Calculated properties

Q: What does DFT-PBEsol give for MnPtSb (F-43m)?
A: The currents spin polarisation towards the majority is 100 %.